Simulation summary

At the r2SCAN + SOC level, hole carriers in barium pyrovanadate (space group C2/m, monoclinic) shows a Seebeck coefficient (1e+18 cm⁻³ doping, 900 K) of 834 μV K⁻¹, a Seebeck coefficient (1e+19 cm⁻³ doping, 900 K) of 635 μV K⁻¹, a Seebeck coefficient (1e+20 cm⁻³ doping, 900 K) of 437 μV K⁻¹ and a Seebeck coefficient (1e+21 cm⁻³ doping, 900 K) of 241 μV K⁻¹.